First-principles data

We ran r2SCAN on Ni2Cu2InBi (P-6m2) and found that its unit cell volume is 90.89 Å³ and its number of formula units Z is 1.
We ran PET-MAD-S 1.6+D3(BJ) (machine-learned potential) on MgScTe2I (I-4m2) and found that its unit cell volume (10 atoms) is 341.6 Å³.
We ran PBEsol on Cr4ZnSiC2 (P-6m2) and found that its conventional cell volume (Z = 1) is 84.07 Å³.
We ran PBE on lithium fluoroborate (LiBF4) (Cmcm) and found that its cell volume V is 266.9 Å³ and its number of formula units Z is 4.